Computed values

Compound & Space group & Functional & Result \\
\hline
BiF$_3$ & P6$_3$/mmc & r2SCAN shifted to the HSE06 gap & photon energy at which the direct absorption coefficient reaches 1 μm⁻¹ 6.79 eV; calculated absorption onset relative to the band gap 0.02 eV; photon energy at which the direct absorption coefficient reaches 10 μm⁻¹ 6.83 eV; α$_{direct}$ at λ = 589 nm 0.00 per μm; photovoltaic efficiency limit of a 0.5 μm film from direct optical transitions 0.0 % \\
Sc$_4$Rh$_3$ & R$\bar{3}$m & DFT-r2SCAN & optical dielectric constant (real part, 633 nm) -3.5; absorptive part ε$_2$ of the complex permittivity for 633 nm light 16 \\